Crystal; Space group; Method; Result
film of Cr on AlP (110); -; DFT-r2SCAN; interface energy 1.22 J/m²
La₈Ge₃PTe₄; R3̄m; r²SCAN+rVV10; states at the Fermi level per eV per atom of its element (Te 5p) 0.041
V₅MoAl₂; I4/mmm; DFT-r2SCAN; resistivity times mean free path along worst axis 29.6 ×10⁻¹⁶ Ω m²
LaMnC; P4/nmm; r²SCAN+rVV10; "field gradient Vzz (La) -19.8 ×10²¹ V/m²; field gradient's asymmetry (La) 0.00; quadrupole coupling size (La) 98.4 MHz; highest NQR line (La) 21.1 MHz; field gradient Vzz (Mn) 3.47 ×10²¹ V/m²; field gradient's asymmetry (Mn) 0.00"